Task: estimate the r2SCAN result for monoclinic SrTlF3 in P2_1/m, no. 11.
Answer: calculated density 5.56 g/cm3 and cohesive energy 4.54 eV per atom

Task: estimate the r2SCAN result for tetragonal PtK2Br4 in P4/mmm, no. 123 (biaxial ε∥ = -2%, (001) plane).
Answer: volume 33.0 Å³ per atom

Task: estimate the HSE06@PBE result for the trigonal ZnSiN2 (11-20) surface in P3m1, no. 156 (slab thickness = 9.2 Å).
Answer: computed Eg^dir 2.418 eV

Task: estimate the PBEsol result for V_C^0 in tetragonal CSi3 in P-4m2, no. 115 (cell size N_atoms = 32).
Answer: average displacement of first-nearest-neighbor atoms away from the defect site -0.161 angstrom and greatest distance moved by any host atom 0.295 angstrom

Q: What does r2SCAN give for tetragonal Pb5Mg7Rb6 in I4mm, no. 107?
A: The calculated density is 4.07 g/cm3, the cohesive energy is 1.90 eV per atom and the D(EF) is 0.584 per eV per atom.

Q: What does r2SCAN give for tetragonal Ga3Ta5 in I4/mcm, no. 140?
A: The calculated density is 13.94 g/cm3, the ΔE vs. competing phases is 14 meV per atom, the cohesive energy is 6.37 eV per atom and the D(EF) is 0.54 per eV per atom.

Q: What does PBEsol give for orthorhombic TaHfB4 in Pmmm, no. 47?
A: The volume is 9.4 Å³ per atom.

Task: estimate the r2SCAN result for rhombohedral CdCN2 in R-3m, no. 166.
Answer: calculated density 4.79 g/cm3, ΔE vs. competing phases -13 meV per atom and cohesive energy 4.59 eV per atom

Task: estimate the derived from perturbation theory for the dielectric response (r2SCAN) result for cubic PbCsBr3.
Answer: maximum principal refractive index n_max 2.07 and mean Born dynamical charge on Pb 4.25 e

Task: estimate the LDA result for a two-dimensional crystal of tetragonal CdCl2 in P-4m2, no. 115 (number of layers: 3).
Answer: cleavage energy Ecl 0.27 J m-2

Task: estimate the r2SCAN result for tetragonal CuAl in P4/mmm, no. 123 (remark: doubtful).
Answer: Fermi-surface average of vF 8.943 10⁵ m/s

Task: estimate the PBE+D3(BJ) result for orthorhombic HfTe5 in Cmcm, no. 63 (biaxial ε∥ = +1%, (010) plane).
Answer: strain energy per atom 1.669 meV per atom and average in-plane stress (σxx + σyy)/2 (tensile > 0) 1.004 GPa

Q: What does a learned potential, quasi-harmonic to first order, on a structure that the potential relaxed and DFT didn't give for 211 MAX phase SnLu2C?
A: The direction-averaged linear CTE at 300 K (MLIP) is 9.0 ppm/K, the average coefficient of linear thermal expansion between 300 and 1000 K from a machine-learned interatomic potential is 9.5 ppm/K, the mean Grüneisen constant at 300 K using a machine-learned force field is 1.37, the αV KT (300 K, ML potential) is 2.50 MPa/K, the linear thermal expansion coefficient along the a axis at 300 K from a machine-learning potential is 10.0 ppm/K and the b-axis CTE at 300 K (ML potential) is 10.0 ppm/K.

Task: estimate the PBEsol result for orthorhombic Cu3Co7 in Amm2, no. 38.
Answer: net spin moment 1.10 Bohr magnetons per atom

Q: What does anisotropic Eliashberg theory in PBEsol give for tetragonal CuHfSiAs in P4/nmm, no. 129?
A: The Tc obtained by solving the anisotropic Eliashberg equations is 0.0 K.

Task: estimate the r2SCAN result for orthorhombic Ni2Co5P in Cmcm, no. 63.
Answer: volume 10.8 Å³ per atom

Task: estimate the r2SCAN+rVV10 result for trigonal K3As7 in P-3, no. 147.
Answer: ΔE vs. competing phases -3 meV per atom

Q: What does r2SCAN give for antifluorite Li2Te in Fm-3m, no. 225 (pressure: 2 GPa)?
A: The total (electronic + ionic) dielectric constant is 7.4.

Q: What does r2SCAN give for cubic AlLiC in F-43m, no. 216?
A: The net spin moment is 0.00 Bohr magnetons per atom.

Q: What does MS2 give for rhombohedral TiPbBr6 in R3, no. 146?
A: The computed Eg^dir is 1.691 eV.

Q: What does r2SCAN give for monoclinic Mo2Sc3K5S10 in C2/m, no. 12?
A: The computed band gap is 1.14 eV.

Q: What does r2SCAN+rVV10 give for tetragonal ordered CsI0.5Cl0.5 in I4/mmm, no. 139?
A: The formation energy per atom is -2.02 eV per atom.

Q: What does r2SCAN give for orthorhombic Sn2GaNa in C222_1, no. 20?
A: The calculated density is 5.10 g/cm3, the ΔE vs. competing phases is -27 meV per atom and the cohesive energy is 2.82 eV per atom.

Q: What does PBE give for a sheet of BiScInSbTe6?
A: The alloy formation energy referenced to the corresponding BiIn2SbTe6 and BiSc2SbTe6 sheets is 2.945 meV per atom.